Calculated properties

WTiSi4 in Amm2, No. 38
functional: PET-OMat-S (machine-learned potential)
volume of the unit cell (12 atoms): 170.2 Å³
volume per atom: 14.18 Å³

Pd2O5S in Cmce, No. 64
functional: r2SCAN+rVV10
volume of the unit cell (64 atoms): 924.2 Å³

CaLa2InO in P4/mmm
functional: MACE-MPA-0 (machine-learned potential)
volume of the unit cell: 126.3 Å³
number of atoms in the cell: 5

WCuSr2S6 in Fm-3m, No. 225
functional: PET-OMAD-S (machine-learned potential)
volume of the unit cell: 825.7 Å³
number of atoms in the cell: 40

Al2MgGeSe2 in I-4m2, No. 119
functional: r2SCAN+rVV10
volume of the unit cell (12 atoms): 292.8 Å³

B2O2S in P-1, No. 2
functional: DFT (r2SCAN)
volume of the unit cell (20 atoms): 296.0 Å³

ZnTe in P6422, No. 181
functional: DFT (r2SCAN)
volume of the unit cell: 154.3 Å³
number of atoms in the cell: 6
volume per atom: 25.72 Å³

VPBr in P-6m2, No. 187
functional: DFT-LDA
volume of the unit cell: 102.2 Å³
number of atoms in the cell: 6

Cu
functional: MEAM (force field)
volume of the unit cell: 47.18 Å³
number of atoms in the cell: 4

Al5N2SbP2 in Cm
functional: DFT (r2SCAN)
volume of the unit cell (20 atoms): 336.8 Å³

Cs2YAgCl6 in Fm-3m
functional: PET-OMat-S (machine-learned potential)
volume of the unit cell: 1277 Å³
number of atoms in the cell: 40
volume per atom: 31.91 Å³

PdCoFe6 in Amm2, No. 38
functional: MACE-MPA-0 (machine-learned potential)
volume of the unit cell (16 atoms): 197.7 Å³

Hg5Pd3Te in I-4m2, No. 119
functional: r2SCAN+rVV10
volume of the unit cell: 397.1 Å³
number of formula units Z: 2

Hf2SiGe in Pmma
functional: DFT (PBEsol)
volume of the unit cell (8 atoms): 159.2 Å³
volume per atom: 19.90 Å³

Os3Eu2B5 in C2, No. 5
functional: PBE+U
volume of the unit cell: 292.8 Å³
number of atoms in the cell: 20
volume per atom: 14.64 Å³

Pd8Au in I4/mmm
functional: DFT (r2SCAN)
volume of the unit cell (Z = 2): 274.3 Å³
volume per atom: 15.24 Å³

SnSi5C6 in Pmm2
functional: DFT-LDA
volume of the unit cell (Z = 1): 131.5 Å³
volume per atom: 10.96 Å³

NbInO3 in P-1, No. 2
functional: DFT (r2SCAN)
volume of the unit cell: 1150 Å³
number of formula units Z: 16

Sc3Sb2Te in P-3m1
functional: PET-OMAD-S (machine-learned potential)
volume of the unit cell (Z = 1): 147.0 Å³

Al2GaYN4 in Cm, No. 8
functional: DFT (PBE)
volume of the unit cell: 206.1 Å³
number of formula units Z: 2
volume per atom: 12.88 Å³

Sn4HgPt3Ba2 in P-4m2, No. 115
functional: r2SCAN+D3(BJ)+SOC
volume of the unit cell: 246.4 Å³
number of formula units Z: 1

Li9MoN5 in I-4
functional: DFT (r2SCAN)
volume of the unit cell: 288.3 Å³
number of atoms in the cell: 30

Y3PtAu2In3 in P-62m
functional: DFT (r2SCAN)
volume of the unit cell (9 atoms): 201.5 Å³

kagome Sn2Fe3 in R-3m, No. 166
functional: revPBE
volume of the unit cell (hexagonal axes, Z = 6): 498.0 Å³